crystal, symmetry, functional, result
CoTi2Te5, P-3m1, r²SCAN+rVV10, unit cell volume (48 atoms) 1226 Å³
Mg4TeSSe2, I-42m, r²SCAN+rVV10, unit-cell volume 426.4 Å³; number of atoms in the cell 16